DFT results

luberoite (Pt5Se4), neutral vacancy on the selenium sublattice, site 4e at 0.49 0.54 0.36, Se-rich by r²SCAN → ΔEf without atomic relaxation 2.77 eV, Δμ_tot 0.0 Bohr magnetons
CaIr2O6 (P-31m), neutral vacancy on the oxygen sublattice, O-rich by r²SCAN → ΔEf without atomic relaxation 3.42 eV, Δμ_tot 2 Bohr magnetons
Mg2Rh5GaB2 (P4/mbm), neutral Ga vacancy, Ga-rich by r²SCAN → ΔEf without atomic relaxation 3.10 eV, Δμ_tot 0.0 Bohr magnetons
Ag2RhF6 (P42/mnm), neutral vacancy on the fluorine sublattice, site 4f at 0.27 0.27 0, F-rich by r²SCAN → ΔEf without atomic relaxation 3.21 eV, Δμ_tot -1 Bohr magnetons
platinum diarsenide (Pa-3), neutral vacancy on the platinum sublattice, Pt-rich by r²SCAN → ΔEf without atomic relaxation 5.32 eV, Δμ_tot 0.0 Bohr magnetons
LaIr2Zn2 (P4/mmm), neutral vacancy on the lanthanum sublattice, La-rich by r²SCAN → ΔEf without atomic relaxation 5.47 eV, Δμ_tot 0.0 Bohr magnetons
Ge2SeS (R3m), neutral vacancy on the germanium sublattice, site 3a at 0 0 0, Ge-rich by r2SCAN+rVV10 → ΔEf without atomic relaxation 0.63 eV, Δμ_tot 0.0 Bohr magnetons
L12 lanthanum tristannide (Pm-3m), neutral vacancy on the tin sublattice, Sn-rich by r²SCAN → ΔEf without atomic relaxation 0.60 eV
Co3Pt5 (P4/mmm), neutral vacancy on the cobalt sublattice, site 2h at 0.5 0.5 0.38, Co-rich by r²SCAN → ΔEf without atomic relaxation 1.55 eV, Δμ_tot -2.2 Bohr magnetons
alpha-ThSi2-type LaGe2 (I41/amd), neutral Ge vacancy, Ge-rich by r²SCAN → ΔEf without atomic relaxation 0.36 eV